Simulation summary

RbFeNbS₃ in P2₁/m
functional: r2SCAN meta-GGA
volume of the conventional unit cell: 263.3 Å³
number of formula units Z: 2
volume per atom: 21.94 Å³

CsBaClBr₂ in P4/mmm
functional: DFT-LDA
unit cell volume (5 atoms): 216.0 Å³

TlCa₅Ge₉O₂₄ in Cm
functional: HSE06 hybrid DFT
unit-cell volume (156 atoms): 1841 Å³

Fe₂CoCu in P4/mmm
functional: DFT (PBEsol)
unit cell volume (Z = 1): 44.03 Å³